RuIrNiAl3 (P3m1) | optPBE-vdW | unit cell volume (6 atoms): 79.54 Å³
CsCl-type CoFe | SevenNet-l3i5 (machine-learned potential) | unit cell volume: 22.96 Å³ | number of atoms in the cell: 2 | volume per atom: 11.48 Å³
Ca₆Au₅Sb (Immm, no. 71) | DFT-r2SCAN | unit cell volume (Z = 2): 585.8 Å³
YIn₃Se₄ (R3̄m, no. 166) | r2SCAN+rVV10 | unit cell volume (hexagonal axes, Z = 3): 647.8 Å³
La₆RuBi₂ (P6̄2m, no. 189) | r2SCAN+rVV10 | unit cell volume: 286.5 Å³ | number of formula units Z: 1
NaLi₆Sc (R3̄m, no. 166) | DFT-PBEsol | unit cell volume (hexagonal axes): 526.7 Å³ | number of atoms in the cell: 24
NaCuS (Cmme, no. 67) | DFT-HSE06 | unit cell volume (Z = 4): 227.8 Å³ | volume per atom: 18.98 Å³
RuPdP (F4̄3m, no. 216) | AM05 | unit cell volume: 168.1 Å³ | number of formula units Z: 4
TiWRuCu (P4mm, no. 99) | DFT-PBEsol | unit cell volume (4 atoms): 55.88 Å³ | volume per atom: 13.97 Å³
Cu3Sc3SiSe8 (P-4) | r2SCAN+SOC | unit cell volume: 369.4 Å³ | number of formula units Z: 1 | volume per atom: 24.63 Å³
antifluorite Mg2Sn (Fm-3m) | DFT-r2SCAN | unit cell volume (12 atoms): 309.0 Å³
Rh₂FeSb (I4/mmm, no. 139) | DFT-PBE | unit cell volume: 121.0 Å³ | number of formula units Z: 2
CoRh₃Zn₄ (Im3̄m, no. 229) | DFT-r2SCAN | unit cell volume: 210.6 Å³ | number of atoms in the cell: 16 | volume per atom: 13.16 Å³
YScPd₂ (Fm3̄m, no. 225) | DFT-PBEsol | unit cell volume (16 atoms): 306.2 Å³
NaLiS (F-43m) | DFT (LDA) | unit cell volume (Z = 4): 221.4 Å³ | volume per atom: 18.45 Å³
Zn4SeSPo2 (I-4) | GAM | unit cell volume (16 atoms): 458.4 Å³